Compound, Space group, System, Method, Remark, Result
Hf5In4Al, P4/mmm, -, DFT (r2SCAN), -, DOS near E_F (about ±0.2 eV) 0.607 states/eV per atom
PtS₂ monolayer/Pd(110), -, -, r²SCAN+rVV10 with HSE06 band edges, "this method failed a lab check: a barrier's change between two contacts, against spectra", barrier height Φ_Bn 1.208 eV; barrier height Φ_Bp 1.442 eV
Sr-Ni-Sn compound Sr₃Ni₄Sn₄, "I4̄3m, cubic", -, DFT (r2SCAN), -, volume-normalised absorption cross-section of a small spherical particle in water over 400–700 nm 19 μm²/μm³; volume-normalised absorption cross-section of a small spherical particle in water over 700–1350 nm 5.2 μm²/μm³
Mg-Zn-La-In compound MgZnLa₂In₂, "Immm, orthorhombic", -, SOGGA, -, volume 26 Å3/atom
Ni-Rh compound NiRh₈, "I4/mmm, tetragonal", -, DFT (r2SCAN), -, calculated E_gap 0.0 eV
Ga₃AlP₂As₂, "R3m, rhombohedral", (112̄0) plane strained biaxially by +3%, DFT (r2SCAN), doubtful, total (electronic + ionic) dielectric constant 12
ordered Sn₀.₃₇₅Si₀.₆₂₅, "P4̄m2, tetragonal", "neutral missing silicon atom (next to 2 Si and 2 Sn), supercell size: 32 atoms, chemical potential limit: Sn-rich", DFT (r2SCAN), doubtful: it includes the strain energy of another functional's geometry, E_form 2.7 eV
Hf₄TaC₅ (hafnium tantalum carbide), "R3̄m, rhombohedral", "(101̄10)-oriented surface, outermost layer Hf₄TaC₅, subsurface Hf₄TaC₅", DFT (r2SCAN), -, specific surface energy 1.8 J/m2